Simulation summary

Within Eliashberg theory (on r2SCAN's linear response, with PBEsol's spin-orbit correction), La3Sb2S [P-3m1] (spin-orbit: if heavy) is found to have an isotropic Eliashberg Tc (r2SCAN, SOC-corrected where applicable) of 0.0 K, an anisotropic Eliashberg Tc with the r2SCAN functional (incl. SOC correction, if any) of 0.0 K, an electron-phonon mass enhancement parameter λ at the r2SCAN level, after any spin-orbit coupling correction of 0.29, a logarithmic average phonon frequency ω_log in r2SCAN, including any spin-orbit correction of 13.6 meV, a Sommerfeld constant from r2SCAN with any spin-orbit coupling correction included of 6.63 mJ/(mol K²) and a λ⟨ω²⟩ of 69 meV².

Zr4NiP [P4/mcc] was studied in isotropic Eliashberg theory in r2SCAN, where its isotropic Eliashberg Tc (r2SCAN, SOC-corrected where applicable) equals 2.4 K.